Simulation summary

crystal; symmetry; theory; result
Pd3Au5; No. 65; r2SCAN; "mean Bader charge (Pd) 0.07 e; mean Bader charge (Au) -0.04 e"
Y3Rh2Si3; No. 63; r2SCAN; "mean Bader charge (Y) 1.65 e; mean Bader charge (Rh) -1.30 e; mean Bader charge (Si) -0.78 e"
La4Ni2Ga5; No. 10; r2SCAN; "mean Bader charge (La) 1.32 e; mean Bader charge (Ni) -0.79 e; mean Bader charge (Ga) -0.74 e"
Mn2Co2NiRhAl2; No. 115; r2SCAN; "mean Bader charge (Mn) 0.57 e; mean Bader charge (Co) -0.87 e; mean Bader charge (Ni) -1.22 e; mean Bader charge (Rh) -1.93 e; mean Bader charge (Al) 1.87 e"